Computed values

Ca₃SbP (#12) by r2SCAN+SOC -> energy separation of the spin-split valence bands 0.00 meV, linear-in-k valence-band spin-splitting parameter 0.00 eV Å, magnitude of the conduction-band spin splitting 0.00 meV, CB spin-splitting coefficient α 0.00 eV Å
IrPS (Pca21) by r2SCAN+SOC -> energy separation of the spin-split valence bands 120 meV, magnitude of the conduction-band spin splitting 8 meV, CB spin-splitting coefficient α 0.18 eV Å